Compound	Space group	Theory	Result
tetragonal LaMgSi	I4/mmm	DFT (r2SCAN)	volume of the unit cell (Z = 4) 298.1 Å³
trigonal CdMgTe₂	P3m1	PBE+D3(BJ)	conventional cell volume 134.3 Å³; number of formula units Z 1; volume per atom 33.57 Å³
LiV2O4	Fd-3m	DFT (r2SCAN)	cell volume V (Z = 8) 553.3 Å³
monoclinic V₂FeCo₃	C2	DFT (PBEsol)	volume of the unit cell 131.8 Å³; number of atoms in the cell 12
orthorhombic ScTaO₄	Cmc2₁	DFT (PBEsol)	unit cell volume (Z = 4) 302.6 Å³
BaSn4Te3S2	R-3m	DFT (r2SCAN)	volume of the unit cell (hexagonal axes, 30 atoms) 930.0 Å³
orthorhombic CrVO₂Cl₂	Pmm2	r²SCAN+U+rVV10	unit-cell volume (Z = 1) 96.54 Å³
tetragonal Ta₄Au	I4/m	SOGGA11	unit cell volume 183.2 Å³; number of formula units Z 2
rhombohedral Bi₂Te₃	R3̄m	DFT (LDA)	conventional cell volume (hexagonal axes, Z = 3) 493.5 Å³
HfTiS4	Pc	DFT (LDA)	volume of the conventional unit cell 210.6 Å³; number of atoms in the cell 12
monoclinic Sn₂ZnO₃	P2₁/m	r²SCAN+rVV10	conventional cell volume (Z = 2) 205.8 Å³; volume per atom 17.15 Å³
BeTe	F-43m	DFT (r2SCAN)	unit cell volume 181.1 Å³; number of formula units Z 4
hcp Mg	P63/mmc	DFT (r2SCAN)	cell volume 45.18 Å³; number of atoms in the cell 2
orthorhombic ZrHf₂O₆	C222	DFT (PBE)	volume of the conventional unit cell (18 atoms) 452.3 Å³; volume per atom 25.13 Å³
body-centered cubic Mo	-	r²SCAN+rVV10	unit cell volume (2 atoms) 31.19 Å³; volume per atom 15.60 Å³
ScGa3Al2	P-3m1	WC	unit-cell volume 103.5 Å³; number of formula units Z 1
orthorhombic CuSe₃Br	Pmna	vdW-DF2	unit cell volume (Z = 4) 586.4 Å³
rhombohedral Co₄GeSi₃	R3	DFT (PBEsol)	conventional cell volume (hexagonal axes) 261.4 Å³; number of formula units Z 3; volume per atom 10.89 Å³
hexagonal Cs₃Bi	P6₃/mmc	PET-MAD-S 1.6 (machine-learned potential)	unit cell volume (Z = 2) 472.9 Å³; volume per atom 59.11 Å³
hexagonal CeCuSi	P6₃/mmc	PBEsol+U	volume of the conventional unit cell 114.4 Å³; number of atoms in the cell 6; volume per atom 19.07 Å³
tetragonal LiCu₂AsS₄	I4̄2m	SevenNet-0 (machine-learned potential)	conventional cell volume (Z = 2) 308.6 Å³
tetragonal YPt₃Ga₄	P4/mmm	PET-OMat-S (machine-learned potential)	cell volume (8 atoms) 149.7 Å³
trigonal Ni₈CrGe₈Te₇O₄₈	P312	r²SCAN+U	unit cell volume (Z = 1) 754.6 Å³
RuRhAl2	Pm	SevenNet-l3i5 (machine-learned potential)	unit-cell volume 161.9 Å³; number of atoms in the cell 12